When oxygen on the selenium site (O_Se) in orthorhombic Mg2OSe (space group No. 59) is calculated with r2SCAN with HSE06 band edges, the donor ionization energy (+/0) is 3.37 eV.